DFT results

According to r2SCAN+rVV10, CdSi5P5Cl2 (space group P3m1) has a magnetic moment of 0.00 μB/formula unit.
At the PBE+U level, Mn₂PdO₄ (space group Pbam) shows a magnetic moment of 0.00 μB/formula unit.
According to r2SCAN, Pb₃La₅ (space group P6₃/mcm) has a magnetic moment of 2.94 μB/formula unit.
According to r2SCAN+rVV10, MnGeS2 (space group P4/mmm) has a magnetic moment of 0.00 μB/formula unit.
According to optPBE-vdW, In₃VNb₂Hf₆ (space group Cmmm) (remark: another spin order may be lower) has a magnetic moment of 1.41 μB/formula unit.
At the r2SCAN level, Ru₅Zr₂Si₃ (space group R3̄m) shows a magnetic moment of 0.00 μB/formula unit.
At the r2SCAN+rVV10 level, NbPTe3Se (space group P1) (remark: the magnetic order is undecided) shows a magnetic moment of 0.80 μB/formula unit.
At the r2SCAN level, Fe8Co6MnNi (space group Fmmm) (remark: another spin order may be lower) shows a magnetic moment of 38.18 μB/formula unit.